First-principles data

[rSCAN] Fe3SO6 in R3, no. 146: net magnetic moment = 0.40 μB/atom